Calculated properties

chromium(III) nitride [P63/mmc, no. 194] | r2SCAN | hull distance 22 meV/atom | cohesive energy 4.98 eV per atom | crystallographic density D_x 6.20 g/cm³; vs experiment: CrN (fcc, Fm-3m): density = 6.14 g/cm³; CrN (rock-salt, Fm-3m): cohesive energy = 5.15 eV per atom